Simulation summary

Q: What does r2SCAN meta-GGA give for Ba10SrLa (I4/mmm)?
A: The cell volume V is 1461 Å³, the number of formula units Z is 2 and the volume per atom is 60.88 Å³.

Q: What does PET-OMat-S (machine-learned potential) give for TiZn3 (Fm-3m)?
A: The cell volume V is 239.6 Å³ and the number of formula units Z is 4.

Q: What does r2SCAN+rVV10 give for α-BiBr (C2/m)?
A: The cell volume V is 1109 Å³ and the number of atoms in the cell is 32.

Q: What does HSEsol give for SrCuZnGaS4 (P3_1)?
A: The volume of the unit cell (24 atoms) is 499.0 Å³ and the volume per atom is 20.79 Å³.

Task: estimate the HSE06+D3 result for nitrosyl bromide (Cm).
Answer: cell volume (6 atoms) 124.1 Å³

Q: What does r2SCAN meta-GGA give for InBPAs (Pmm2)?
A: The volume of the conventional unit cell (4 atoms) is 76.18 Å³.

Q: What does HSE06 hybrid DFT give for Zr2WV3 (R-3m)?
A: The unit cell volume (hexagonal axes) is 302.1 Å³ and the number of atoms in the cell is 18.

Task: estimate the DFT (PBEsol) result for cubic diindium trioxide.
Answer: conventional cell volume 1049 Å³, number of atoms in the cell 80 and volume per atom 13.12 Å³

Task: estimate the EAM (force field) result for Fe5Pt2PdNi2 (Pmmm).
Answer: volume of the conventional unit cell (10 atoms) 122.4 Å³

Task: estimate the r2SCAN+D4 result for Na6OTe2 (P-3m1).
Answer: unit cell volume 207.0 Å³ and number of formula units Z 1

Task: estimate the r2SCAN meta-GGA result for LiSiB6 (Cmce).
Answer: unit cell volume 563.2 Å³ and number of formula units Z 8

Q: What does HSE06 hybrid DFT give for V2Ir3Al (P4/mmm)?
A: The volume of the unit cell (6 atoms) is 80.48 Å³ and the volume per atom is 13.41 Å³.

Q: What does DFT-LDA give for Rb3Ag2I5 (Immm)?
A: The volume of the conventional unit cell (20 atoms) is 688.7 Å³.

Task: estimate the HSE06 hybrid DFT result for SrLi2Au2Al2 (R-3m).
Answer: cell volume V (hexagonal axes) 446.3 Å³ and number of atoms in the cell 21

Q: What does HSE06 hybrid DFT give for Au8CuSn2 (C2/m)?
A: The conventional cell volume (22 atoms) is 413.0 Å³.

Task: estimate the r2SCAN meta-GGA result for WAlO4 (Cmmm).
Answer: unit cell volume (Z = 2) 118.8 Å³

Q: What does HSEsol give for AgPbBrCl2 (Pm)?
A: The unit cell volume (5 atoms) is 162.5 Å³.

Q: What does DFT (PBEsol) give for CoPtAg2Al4 (P4mm)?
A: The volume of the unit cell is 115.1 Å³ and the number of formula units Z is 1.

Q: What does r2SCAN+rVV10 give for YAu2InSe5 (P2_1/m)?
A: The unit cell volume is 492.3 Å³ and the number of atoms in the cell is 18.

Task: estimate the r2SCAN+rVV10 result for Mg2In2Se5 (P-3m1).
Answer: unit cell volume 230.0 Å³ and number of atoms in the cell 9

Task: estimate the r2SCAN+rVV10 result for CdGaSbS (R3m).
Answer: cell volume V (hexagonal axes, 12 atoms) 321.2 Å³

Task: estimate the r2SCAN meta-GGA result for K2BeSiS4 (C2/c).
Answer: unit-cell volume (64 atoms) 1445 Å³

Q: What does DFT (PBEsol) give for Na2LiAu3C6 (R32)?
A: The volume of the unit cell (hexagonal axes) is 693.3 Å³ and the number of atoms in the cell is 36.

Task: estimate the DFT (PBEsol) result for In2BiO2 (Fmmm).
Answer: unit cell volume (20 atoms) 375.0 Å³